Crystal & Symmetry & Case & Functional & Remark & Result \\
\hline
CaLuCuSe3 & Cmcm & - & r2SCAN shifted to the HSE06 gap & - & zero-frequency electronic refractive index 2.62; high-frequency dielectric constant 6.88; n(589 nm) 2.83; long-wavelength Δn 0.052; birefringence at 589 nm 0.068; direct absorption onset at α = 1 μm⁻¹ 2.66 eV \\
Ca3Ce2UN6 & C2/m & - & DFT (r2SCAN) & - & Fermi-level DOS projected onto Ca 3d orbitals (per eV per Ca atom) 0.058; Fermi-level DOS projected onto Ce 5d orbitals (per eV per Ce atom) 0.059; Fermi-level DOS projected onto Ce 4f orbitals (per eV per Ce atom) 3.23; Fermi-level DOS projected onto U 6d orbitals (per eV per U atom) 0.026; Fermi-level DOS projected onto U 5f orbitals (per eV per U atom) 0.087; Fermi-level DOS projected onto N 2p orbitals (per eV per N atom) 0.013 \\
AgInTeS & Cc & S vacancy (V$_{S}$) & r2SCAN+rVV10 with HSE06 band edges & - & (0/-) CTL above the VBM 1.04 eV; (0/-) CTL below the CBM 0.11 eV \\
FeNiPd$_4$ & C2/m & - & DFT (r2SCAN) & - & elastic stiffness C46 16.9 GPa \\
D023 Pd$_3$In & - & - & DFT (r2SCAN) & - & density of states N(E) averaged over approximately E$_F$ ± 0.2 eV 0.353 states/eV per atom \\
Ni$_6$ZnAl$_3$ & P2$_1$/m & - & DFT (r2SCAN) & - & Fermi-level DOS projected onto Ni 3d orbitals (per eV per Ni atom) 0.53; Fermi-level DOS projected onto Zn 3d orbitals (per eV per Zn atom) 0.010; Fermi-level DOS projected onto Al 3p orbitals (per eV per Al atom) 0.23 \\
crystalline NbC gate on a-HfO$_2$, with 7 interfacial O atoms per nm² & - & - & DFT (r2SCAN) & a learned potential made the glass; this method failed its lab check & Φ$_m$,eff 4.192 eV \\
FeIr$_2$ & Cmcm & - & DFT (r2SCAN) & - & atomic volume 13.6 Å³ per atom \\
TbB & R-3m & - & r2SCAN+D4 & 4f moments left out; the magnetic order is undecided & magnetization M 0.04 μB/atom \\
InO(OH) & Pmn2$_1$ & 300 K & DFT (r2SCAN) & - & median mean free path of heat-carrying phonons 56 nm; median group velocity of heat-carrying phonons 3.0 km s⁻¹; median phonon scattering time for heat-carrying modes 18 ps \\
Hg3SeS2 & Fdd2 & - & hybrid DFT (HSE06) & - & computed lowest direct bandgap 0.18 eV \\
MnTe$_2$O$_5$ & P4$_2$/nbc & - & r2SCAN+U & - & splitting between the top valence band and the next same-spin band 0.00 eV \\